Compound	Method	Strain plus steric repulsion energy [eV per dimer]	Ionisation energy [eV]
H<sub>2</sub>P–Si(O)–Si–F surface dimer at +0.5% strain	PBE	1.11	5.18
H–Si–Si(O)–F surface dimer (ε = −0.5%)	PBE	0.93	5.71
Si–Si dimer with HO– on the left atom and –CCH on the right under −0.5% applied strain	PBE	0.05	4.33